Formula  Symmetry  Method  Result
Pu2MgI6  C2/m  r²SCAN+rVV10  volume of the conventional unit cell 679.3 Å³; number of formula units Z 2
half-Heusler SnPdHf  -  r²SCAN+rVV10  cell volume (12 atoms) 250.2 Å³